Simulation summary

1. orthorhombic AlMgSi (space group Pnma): DFT (r2SCAN) elastic modulus c44 30.4 GPa, elastic modulus c55 48.4 GPa, elastic modulus c66 45.4 GPa